First-principles data

| formula | symmetry | case | method | surface energy σ [J/m²] |
|---|---|---|---|---|
| (0001) PuCl<sub>3</sub> surface | #176 | 4.2 Å film | DFT-PBEsol | 0.09 |